Q: What does r2SCAN+rVV10 give for trigonal MgTm4C2S2Br2 in P-3m1 (remark: 4f moments left out)?
A: The magnetic moment is 0.00 μB/formula unit.

Task: estimate the r²SCAN result for hexagonal scandium zirconium titanium boride Sc2Zr9TiB24 in P6/mmm.
Answer: magnetic moment 0.00 μB/formula unit

Q: What does r²SCAN give for tetragonal hafnium tantalum germanide Hf2TaGe2 in P4/mbm?
A: The magnetic moment is 0.00 μB/formula unit.

Task: estimate the PBE result for Cs2AuNbSe4 in Fddd.
Answer: magnetic moment 0.00 μB/formula unit